DFT results

In$_2$Se$_2$S [Cm]; MACE-MPA-0+D3(BJ) (machine-learned potential); energy of formation -0.57 eV/atom
HfRh4Al3 [R-3m]; r²SCAN; mean Bader charge (Hf) 1.72 e; mean Bader charge (Rh) -1.86 e; mean Bader charge (Al) 1.90 e
CuInF6 [R-3]; r2SCAN shifted to the HSE06 gap; onset of direct absorption at 1 per μm 4.06 eV; computed onset above band gap 0.04 eV; onset of direct absorption at 10 per μm 4.17 eV; direct absorption at 589 nm 0.00 per μm; efficiency of an ideal solar cell 0.5 μm thick by direct absorption 0.0 %
AuAlO2 [R-3m], temperature: 300; r²SCAN; lattice thermal conductivity in its best direction at 300 K by the Boltzmann equation in r2SCAN 39.98 W/(m K); mean lattice thermal conductivity with one isotope of each element at 300 K by the Boltzmann equation in r2SCAN 38.23 W/(m K); share of the heat-carrying phonons' scattering that is by four-phonon collisions at 300 K by the Boltzmann equation in r2SCAN 12.3 %; free path beyond which half of the heat is carried at 300 K by the Boltzmann equation in r2SCAN 46.7 nm; lattice thermal conductivity along a at 300 K by the Boltzmann equation in r2SCAN 39.98 W/(m K); lattice thermal conductivity along b at 300 K by the Boltzmann equation in r2SCAN 39.98 W/(m K)
FeNiMgLaO$_6$ [Pc]; r2SCAN+U; elastic constant (C46) -2.1 GPa
AlIn$_2$Y$_6$ [P$\bar{6}$2m]; r²SCAN; plasma frequency 2.87 eV; rms Fermi velocity 3.77 ×10⁵ m/s; resistivity times mean free path 24.3 ×10⁻¹⁶ Ω m²; lowest plasma frequency 1.02 eV; highest plasma frequency 4.77 eV; resistivity times mean free path along best axis 9.26 ×10⁻¹⁶ Ω m²
CdZnTe$_2$ [R3m]; LDA; computed smallest direct gap 0.776 eV
Sr2NiAgP2 [P-6m2]; r²SCAN; interband ε2 (3 eV) 7.1; interband ε2 (5 eV) 6.7
Ca$_5$Si$_3$/SiGe(110) interface; r²SCAN; interface energy 0.17 J/m²
SnZn$_2$Au$_6$ [C2/m]; HSE06; computed band gap 0.00 eV
SrCuTe2Se4 [I-42m]; r2SCAN+rVV10; interband ε2 (3 eV) 5.1; interband ε2 (5 eV) 7.5
CdSe [I4/m]; PBEsol+D3; lowest optical phonon at the zone centre (negative if imaginary) 22.31 cm⁻¹
MoNbV$_2$C$_3$ [R3m]; r²SCAN; density of states within about 0.2 eV of the Fermi level 0.526 states/eV per atom
Sc3In2GaN6 [P3m1], +3.38% shear strain between [1-100] and [0001]; r²SCAN; lowest optical phonon at the zone centre (negative if imaginary) 57.00 cm⁻¹; mean electronic relative permittivity 6.264; long-wavelength refractive index (mean over directions) 2.503
VSiO$_3$ [C2/c], at 300 K; r2SCAN+U; frequency below which heat is carried in 100 nm grains (50%) 125 cm-1; frequency below which heat is carried in 100 nm grains (90%) 289 cm-1
Ac$_2$BaH$_8$ [Immm]; r2SCAN shifted to the HSE06 gap; refractive index at 589 nm (along a) 2.35; refractive index at 589 nm (along b) 2.39; refractive index at 589 nm (along c) 2.35